Simulation summary

When TiSi on top of Cd<sub>2</sub>SeTe(110) is calculated with r2SCAN with HSE06 band edges (remark: this method failed a lab check: a barrier's change between two contacts on one III–V crystal; this method failed a lab check: a barrier's change between two nitrides or other such compounds on Si or Ge), the n-type SBH is -0.07 eV and the p-type SBH is 1.16 eV.

We ran r2SCAN+rVV10, from the Fermi surface on Cs2HgAsBr6 in Fm-3m and found that its average plasma frequency is 2.74 eV.

When the CdMgSe<sub>3</sub>Zn(10-10) surface in P6<sub>3</sub>mc, No. 186 (7.2 Å film) is calculated with GGA-PBEsol, the calculated band-gap energy is 1.72 eV.

When Br<sub>2</sub>Cl<sub>2</sub>Na<sub>2</sub>Sr in C2/m, No. 12 is calculated with r2SCAN+rVV10, the hole effective mass along a is 0.78 m_e, the m<sub>h</sub>* (∥ b) is 6.8 m_e and the out-of-plane hole effective mass (⊥ ab) is 15 m_e.

We ran HSE on C on N's site next to Zn on Al's site in wurtzite AlN in P63mc (remark: C_N–Zn_Al(+3) has rearranged away from the named sites) and found that its metastable ε(2+/3+) − E<sub>v</sub> is 1.25 eV and its metastable E<sub>c</sub> − ε(2+/3+) is 4.35 eV.

When F<sub>O</sub> in BO<sub>9</sub>Tb<sub>3</sub>W in P6<sub>3</sub>, No. 173 (site 6c at 0.2 0.73 0.67) is calculated with r2SCAN with HSE06 band edges (remark: further charges may be stable), the unpaired-spin count for q = +1 is 0.00 and the unpaired-spin count for q = 0 is 1.

When AlGe<sub>3</sub>Ni<sub>4</sub>Sr<sub>2</sub> in P-4m2, No. 115 is calculated with r²SCAN, the L* is 80, the redness (a*) is 0.00, the colour coordinate b* is 15 and the chroma (C*<sub>ab</sub>) is 15.

We ran r²SCAN on BiGaNi<sub>2</sub>Zr<sub>2</sub> in I-42d, No. 122 (at 600 K) and found that its lattice component of thermal conductivity (κ<sub>l</sub>) is 4.1 W/(m·K), its isotopically pure lattice thermal conductivity is 4.1 W/(m·K), its lattice thermal conductivity including grain-boundary scattering (100 nm grains) is 3.0 W/(m·K), its thermal diffusivity of the lattice is 1.9 mm²/s, its volumetric specific heat at constant volume is 2.19 MJ/(m³ K) and its heat-capacity-weighted relative anharmonic linewidth (% of phonon frequency) is 1.3.

When BiFe<sub>3</sub>Sb<sub>2</sub>Ta<sub>3</sub> in P3m1, No. 156 is calculated with r²SCAN, the net spin moment is 0.00 Bohr magnetons per atom.

We ran r²SCAN on Cu<sub>5</sub>LaSi in P3, No. 143 and found that its calculated band-gap energy is 0.00 eV.

We ran r2SCAN+rVV10 with HSE06 band edges on Fm-3m NaBr(110) on Pbam Ca2SnO4(010), fit 2 and found that its valence band offset (NaBr relative to Ca<sub>2</sub>SnO<sub>4</sub>) is -0.254 eV and its conduction band offset (NaBr relative to Ca<sub>2</sub>SnO<sub>4</sub>) is 0.608 eV.

When CoF<sub>6</sub>LiTl<sub>2</sub> in Immm, No. 71 is calculated with r2SCAN+U, the electron effective mass along the a axis is 12 m_e.

When Cu(110) covered by V<sub>3</sub>Sb(100), lattice match 4 is calculated with r2SCAN+rVV10, the interfacial work of separation is 3.40 J/m2, the shortest interfacial contact distance is 2.46 Å and the work function of V<sub>3</sub>Sb minus that of Cu is -0.960 eV.

When KCl(100) covered by BaH<sub>2</sub>(011) is calculated with r2SCAN+rVV10, the interfacial work of separation is 0.364 J/m2, the shortest interfacial contact distance is 2.64 Å and the interface dipole potential is 0.604 eV.

We ran r²SCAN on the τ-boride AlB<sub>14</sub>Ni<sub>20</sub>(100) surface (terminated by B over 4 B) and found that its work function Φ is 5.42 eV.

When CdMgTe<sub>3</sub>Zn in R3m, No. 160 is calculated with SevenNet-l3i5+D3(BJ) (machine-learned potential), the lowest optical phonon frequency at Γ (imaginary shown as negative) is 24.51 cm-1.